First-principles data

| crystal | symmetry | functional | result |
|---|---|---|---|
| rhombohedral In5AlN6 | R3, No. 146 | SevenNet-0 (machine-learned potential) | conventional cell volume (hexagonal axes, Z = 3) 542.6 Å³; volume per atom 15.07 Å³ |
| NiAs-type AlAs | P63/mmc | r2SCAN meta-GGA | conventional cell volume 72.28 Å³; number of formula units Z 2 |
| CsCl-type AuZn | - | DFT (PBEsol) | conventional cell volume 30.50 Å³; number of formula units Z 1 |
| Hg2PI | I-42d | DFT (PBEsol) | conventional cell volume 505.8 Å³; number of atoms in the cell 16 |
| orthorhombic ZrNbN2 | Pmmn, No. 59 | PET-MAD-S 1.6 (machine-learned potential) | conventional cell volume 92.24 Å³; number of formula units Z 2 |
| alpha-Bi2Te3 | - | LAK | conventional cell volume (hexagonal axes) 588.3 Å³; number of atoms in the cell 15 |
| Ca5CdSn3 | R-3m | DFT (PBEsol) | conventional cell volume (hexagonal axes) 1598 Å³; number of formula units Z 6 |
| cubic FeIr3 | Pm-3m, No. 221 | r2SCAN meta-GGA | conventional cell volume (4 atoms) 55.12 Å³; volume per atom 13.78 Å³ |